Within DFT-r2SCAN, AuGa8 [I4/mmm, No. 139] is found to have an absorption of a small sphere in water (400 to 700 nm) of 3.0 μm²/μm³ and an absorption of a small sphere in water (700 to 1350 nm) of 0.82 μm²/μm³.
Within DFT-r2SCAN, Cs4Ag3F10 [I4/mmm, No. 139] is found to have a spin polarisation of current of -28 %.
SrPdSn3 [I4mm, No. 107] was studied in DFT-r2SCAN, where its mean Bader charge (Sr) equals 1.42 e, its mean Bader charge (Pd) equals -0.94 e and its mean Bader charge (Sn) equals -0.16 e.
Within DFT-r2SCAN, Ti8CN2 [C2/m, No. 12] is found to have a bulk modulus of 162 GPa.
ZrTiSi4 [Amm2, No. 38] was studied in DFT-r2SCAN, where its absorption of a small sphere in water (400 to 700 nm) equals 9.4 μm²/μm³ and its absorption of a small sphere in water (700 to 1350 nm) equals 4.2 μm²/μm³.
Within DFT-PBEsol, LaFeS3 [Pnma, No. 62] is found to have a formation energy of -1.3 eV/atom.
Within r2SCAN+rVV10, CrTeI [Pmmn, No. 59] is found to have a volume of 30 Å³/atom.
N-type conduction in In2Te2S [I4_1md, No. 109] was studied in r2SCAN+SOC, where its highest power factor over relaxation time (300 K) equals 14 ×10¹⁰ W/(m K² s), its highest power factor over relaxation time (600 K) equals 30 ×10¹⁰ W/(m K² s) and its highest power factor over relaxation time (900 K) equals 39 ×10¹⁰ W/(m K² s).
Within PET-OMATPES (a learned potential that was trained on r2SCAN), at its own relaxed structure and not DFT's, Fe2P-type Pt2Ge [P-62m, No. 189] is found to have a formation energy of -0.4 eV/atom.
Y2MnCrO6 [P2_1/c, No. 14] was studied in r2SCAN+U, where its net magnetic moment equals 0.0 μB/atom.
Interstitial nickel (Ni_i) in 2H-MoS2 (in the growth that favours it most) was studied in r2SCAN+rVV10 with HSE06 band edges (remark: further charges may be stable), where its formation energy with Fermi level at valence band top (charge +2) equals 0.58 eV, its formation energy with Fermi level at valence band top (charge +1) equals 0.17 eV and its formation energy with Fermi level at valence band top (charge 0) equals 0.34 eV.
Within DFT-r2SCAN, Ag6AlSb [P4/mmm, No. 123] is found to have an electrons per atom (filled shells, Ag 4d) of 9.8, a band centre from the Fermi level (filled shells, Ag 4d) of -5.07 eV, an electrons per atom (filled shells, Al 3p) of 2.5, a band centre from the Fermi level (filled shells, Al 3p) of -3.53 eV, an electrons per atom (filled shells, Sb 5s) of 1.8 and a band centre from the Fermi level (filled shells, Sb 5s) of -9.41 eV.
Rb3TlS3 [C2/m] was studied in r2SCAN+rVV10, where its volume equals 34 Å³/atom.
MgZrCr [P4/nmm] was studied in DFT-r2SCAN (remark: The state that began with all its spins parallel has lost its moments, and lies 290 meV per spin above this order in r2SCAN, which is far less than parallel spins do in the model. So its spins don't follow the model, and none of these values can be relied on), where its Neel temperature equals 1200 K, its mean field temperature equals 3040 K, its Curie Weiss temperature equals -2430 K and its magnon bandwidth equals 819 meV.
Within r2SCAN shifted to the HSE06 gap, Ba3SrOs2O9 [P-3m1, No. 164] is found to have a computed onset above band gap of 0.32 eV, an onset of direct absorption at 10 per μm of 2.87 eV, a direct absorption at 589 nm of 0.00 per μm and an efficiency of an ideal solar cell 0.5 μm thick by direct absorption of 7.3 %.
RbTlMgCl6 [P312, No. 149] was studied in r2SCAN+rVV10, where its mean electron effective mass equals 1.20 m_e.